Task: estimate the GGA-PBE result for spinel cadmium thiochromite (space group Fd-3m).
Answer: conventional cell volume 1095 Å³ and number of atoms in the cell 56

Task: estimate the HSE result for SnAgSr (space group P63/mmc).
Answer: conventional cell volume 167.2 Å³ and number of atoms in the cell 6

Task: estimate the MACE-MPA-0 (machine-learned potential) result for TaNi5Al4 (space group P4/mmm).
Answer: conventional cell volume 124.4 Å³ and number of atoms in the cell 10

Q: What does r²SCAN give for CaFe2O4-type strontium indium oxide?
A: The conventional cell volume (28 atoms) is 372.1 Å³.

Q: What does GGA-PBEsol give for In3NiPd (space group P-3m1)?
A: The conventional cell volume is 185.0 Å³, the number of atoms in the cell is 10 and the volume per atom is 18.50 Å³.

Q: What does r²SCAN give for L12 Pt3Sc (space group Pm-3m)?
A: The conventional cell volume is 63.14 Å³ and the number of formula units Z is 1.

Task: estimate the HSE06+D3 result for C8O4Te2 (space group Pnnm).
Answer: conventional cell volume (28 atoms) 476.0 Å³

Q: What does GGA-PBEsol give for omega-titanium?
A: The conventional cell volume is 49.17 Å³, the number of atoms in the cell is 3 and the volume per atom is 16.39 Å³.

Q: What does r²SCAN+rVV10 give for strontium pernitride (space group I4/mmm)?
A: The conventional cell volume is 91.14 Å³ and the number of formula units Z is 2.

Q: What does PBE+D3(BJ) give for MoHfS4 (space group C2/m)?
A: The conventional cell volume (12 atoms) is 225.7 Å³ and the volume per atom is 18.81 Å³.

Q: What does r²SCAN+U give for KTiF5 (space group Imma)?
A: The conventional cell volume is 434.0 Å³ and the number of formula units Z is 4.

Task: estimate the PET-OMat-S (machine-learned potential) result for NiPd2Co (space group R3m).
Answer: conventional cell volume (hexagonal axes, Z = 3) 159.2 Å³ and volume per atom 13.26 Å³

Task: estimate the DFT-LDA result for Hf2TaS2Se4 (space group Cm).
Answer: conventional cell volume (Z = 2) 384.1 Å³ and volume per atom 21.34 Å³

Task: estimate the r²SCAN result for lead orthogermanate (space group Pmc21).
Answer: conventional cell volume (28 atoms) 482.9 Å³

Q: What does MACE-MPA-0 (machine-learned potential) give for rock-salt GaP (space group Fm-3m)?
A: The conventional cell volume (Z = 4) is 134.6 Å³ and the volume per atom is 16.82 Å³.

Task: estimate the GGA-PBEsol result for Ga2AgNb (space group P4/mmm).
Answer: conventional cell volume 63.41 Å³ and number of atoms in the cell 4

Task: estimate the DFT-LDA result for NbAg (space group P4/mmm).
Answer: conventional cell volume (2 atoms) 32.89 Å³

Task: estimate the r²SCAN+D3(BJ)-ATM result for ZnCaLi2Rb2Se4 (space group C222).
Answer: conventional cell volume 540.0 Å³ and number of formula units Z 2

Task: estimate the r²SCAN result for YCoSi (space group Pnma).
Answer: conventional cell volume 201.5 Å³ and number of formula units Z 4

Q: What does r²SCAN give for Ag16Ba2Li (space group R3m)?
A: The conventional cell volume (hexagonal axes, 57 atoms) is 1177 Å³ and the volume per atom is 20.65 Å³.

Task: estimate the r²SCAN result for Sn2InAu12 (space group I4/m).
Answer: conventional cell volume 555.4 Å³ and number of atoms in the cell 30

Task: estimate the r²SCAN+rVV10 result for CuAsSe (space group Pnma).
Answer: conventional cell volume 253.4 Å³, number of atoms in the cell 12 and volume per atom 21.12 Å³

Task: estimate the CHGNet 0.3.0 (machine-learned potential) result for PdCo5 (space group P-3m1).
Answer: conventional cell volume 71.33 Å³ and number of atoms in the cell 6

Task: estimate the EAM (force field) result for CuAu7 (space group Fm-3m).
Answer: conventional cell volume (Z = 4) 524.0 Å³ and volume per atom 16.38 Å³